DFT results

At the r2SCANh level, NiVO<sub>3</sub> in P-1 shows a r²SCANh bandgap E<sub>g</sub> of 1.96 eV and a difference between the direct and fundamental band gaps (r2SCANh) of 0.09 eV.

At the r2SCANh level, KNaNi<sub>2</sub>O<sub>4</sub> in C2/m shows a r²SCANh bandgap E<sub>g</sub> of 1.71 eV and a difference between the direct and fundamental band gaps (r2SCANh) of 0.25 eV.

According to r2SCANh, Ca5V4O9 in I4/mmm has a r²SCANh bandgap E<sub>g</sub> of 3.07 eV.

Experiment gives AgFeSe2 (chalcopyrite, I-42d) a band gap of 0.23 eV. According to r2SCANh, AgFeSe<sub>2</sub> in P-4m2 has a r²SCANh bandgap E<sub>g</sub> of 1.18 eV and a difference between the direct and fundamental band gaps (r2SCANh) of 0.19 eV.

According to r2SCANh, SrCrTe<sub>2</sub> in Cmcm has a r²SCANh bandgap E<sub>g</sub> of 1.31 eV and a difference between the direct and fundamental band gaps (r2SCANh) of 0.13 eV.

According to r2SCANh, Co2RhCl6 in #58 has a r²SCANh bandgap E<sub>g</sub> of 1.41 eV.